DFT results

r2SCAN predicts that SnGeS2 in P21 has a cell volume of 203.9 Å³ and a number of formula units Z of 2.

PBEsol gives hexagonal ZnSe a unit cell volume of 89.72 Å³, a number of formula units Z of 2 and a volume per atom of 22.43 Å³.

PBE predicts that orthorhombic PrTiO2N in Pna21 has a volume of the conventional unit cell (20 atoms) of 248.6 Å³.

PET-OMat-S (machine-learned potential) predicts that tetragonal CsRbLi2Se2 in P4mm has a volume of the conventional unit cell of 172.9 Å³, a number of formula units Z of 1 and a volume per atom of 28.82 Å³.

PBEsol predicts that Ag has a volume of the unit cell of 66.48 Å³ and a number of atoms in the cell of 4.

r2SCAN gives rhombohedral Sr2Rh3Ge in R-3m a volume of the unit cell (hexagonal axes) of 341.8 Å³, a number of formula units Z of 3 and a volume per atom of 18.99 Å³.

r2SCAN predicts that trigonal Li2ReRu2Rh3 in P3m1 has a unit-cell volume of 109.4 Å³ and a number of atoms in the cell of 8.

r2SCAN+D4 gives monoclinic Li2ZrO3 in C2/c a conventional cell volume (24 atoms) of 240.7 Å³ and a volume per atom of 10.03 Å³.

r2SCAN+rVV10 predicts that triclinic C16H18N2O9 in P1 has a unit cell volume of 397.4 Å³ and a number of formula units Z of 1.

r2SCAN+rVV10 gives LaBN2 in P-1 a volume of the unit cell of 302.6 Å³, a number of formula units Z of 6 and a volume per atom of 12.61 Å³.

r2SCAN+U predicts that MgCoMnF6 in P-31c has a cell volume V of 212.0 Å³ and a number of atoms in the cell of 18.

r2SCAN+rVV10 gives monoclinic Sc2Au3P4 in P21/c a unit-cell volume of 1436 Å³, a number of atoms in the cell of 72 and a volume per atom of 19.94 Å³.